{"compound": "In₂Ti₃HfC₂", "space_group": "P3m1, no. 156", "method": "r2SCAN", "real permittivity ε′ at 633 nm": 6.4, "imaginary part of the relative permittivity at 633 nm": 21}
{"compound": "AuAgCl₄", "space_group": "C2/c, no. 15", "method": "optB86b-vdW", "net magnetic moment μ [Bohr magnetons per atom]": 0.00}
{"compound": "AuV₂Ti", "space_group": "P4₂/mmc, no. 131", "method": "r2SCAN", "largest magnetic moment from the spin density integrated over an atomic sphere [Bohr magnetons]": 1.41, "min E(other magnetic orders) − min E(altermagnetic orders) [meV per magnetic atom]": -78}
{"compound": "Hg₂KRb₃F₉", "space_group": "P3̄m1, no. 164", "method": "r2SCAN", "saturation magnetic polarisation J_s [T]": 0.040, "electron spin polarisation at ε_F [%]": -100}
{"compound": "Ga₂Au₈Mg", "space_group": "C2/m, no. 12", "system": "(100) surface, d_slab = 14.2 Å", "method": "r2SCAN", "electron work function [eV]": 4.59}
{"compound": "WVP₄", "space_group": "Cm, no. 8", "system": "(001) surface, P termination above V", "method": "r2SCAN", "electron work function [eV]": 5.26}
{"compound": "Na2RaU2O7", "space_group": "I4/mmm", "method": "HSE06", "largest unsigned sphere-projected magnetic moment among uranium sites [Bohr magnetons]": 0.84}
{"compound": "tetragonal Pb₂CsBr₅", "method": "r2SCAN+rVV10", "electron band mass [m₀]": 0.53}
{"compound": "Ga₆Ba₂O₁₁", "space_group": "Pnnm, no. 58", "system": "interstitial O", "method": "r2SCAN with HSE06 band edges", "remark": "further charges may be stable", "(0/2-) defect level above the top of the valence band [eV]": 2.61, "(0/2-) defect level below the bottom of the conduction band [eV]": 1.93}
{"compound": "URhS₃", "space_group": "Pnma, no. 62", "method": "r2SCAN", "occupied S 3p band centre relative to E_F [eV]": -4.13}
{"compound": "Sr2EuPaO6", "space_group": "C2/m", "method": "r2SCAN", "formation energy from the elements [eV/atom]": -3.43}
{"compound": "Pb₂SiGe₃", "space_group": "Cm, no. 8", "system": "in the unit cell of Sn₂SiGe₃", "method": "PBEsol", "frequency of the lowest Γ-point optical mode (negative values denote imaginary frequencies) [cm⁻¹]": 30.65}